DFT-HSE06 run on CdGaAsSe [R3m] finished: conventional cell volume (hexagonal axes) = 307.6 Å³, number of atoms in the cell = 12, volume per atom = 25.63 Å³
DFT-r2SCAN run on AlHgSe [P-6m2] finished: conventional cell volume = 168.7 Å³, number of atoms in the cell = 6
DFT-PBE run on Cs7Li2(PO4)2 [P-1] finished: conventional cell volume = 694.1 Å³, number of formula units Z = 1
MACE-MPA-0 (machine-learned potential) run on calcite-type vanadium borate finished: conventional cell volume (hexagonal axes, Z = 6) = 280.8 Å³
r2SCAN+D3(BJ) run on Hf4S5SeTe2 [Pm] finished: conventional cell volume = 302.2 Å³, number of atoms in the cell = 12, volume per atom = 25.18 Å³
DFT-PBEsol run on ordered CdS0.25Te0.75 [Amm2] finished: conventional cell volume = 505.7 Å³, number of atoms in the cell = 16
PET-OMAD-S (machine-learned potential) run on Au2Sb [P63/mmc] finished: conventional cell volume (6 atoms) = 127.3 Å³
DFT-r2SCAN run on PtNiF6 [R-3] finished: conventional cell volume (hexagonal axes) = 285.3 Å³, number of formula units Z = 3
r2SCAN+rVV10 run on NiSe6I2 [P-1] finished: conventional cell volume (9 atoms) = 249.6 Å³
DFT-r2SCAN run on TiHfN [P4/nmm] finished: conventional cell volume (6 atoms) = 81.84 Å³
HISS run on HgPtW [P4/nmm] finished: conventional cell volume (Z = 2) = 103.0 Å³
DFT-HSE06 run on Zn3Be2Se3Te2 [R3m] finished: conventional cell volume (hexagonal axes) = 686.6 Å³, number of atoms in the cell = 30, volume per atom = 22.89 Å³